Simulation summary

BeHfF6 (P1) | rev-vdW-DF2 | total spin moment: 0.00 μB per formula unit
tetragonal La2Co3RuP4 (lanthanum cobalt ruthenium phosphide) (P-4m2) | r2SCAN meta-GGA | net magnetic moment: 0.00 μB/formula unit
monoclinic Bi3VTaO9 (bismuth vanadium tantalum oxide) (P2_1) | PBE+U (remark: another spin order may be lower) | total magnetic moment per formula unit: 0.99 μB
orthorhombic ScClF6 (Cmcm) | r2SCAN meta-GGA | magnetic moment per formula unit: 0.00 μB
trigonal SrHf2N3 (strontium hafnium nitride) (P-3m1) | DFT (PBEsol) | total spin moment: 0.00 μB per formula unit
monoclinic Ga2SiS5 (P2_1/c) | r2SCAN+rVV10 | total magnetic moment per formula unit: 0.00 μB
monoclinic Sc2Mo4Co3C3 (scandium molybdenum cobalt carbide) (C2/c) | r2SCAN meta-GGA | net moment: 1.88 μB/formula unit
hexagonal IrB (iridium monoboride) (P-6m2) | DFT (PBEsol) | total magnetic moment per formula unit: 0.00 μB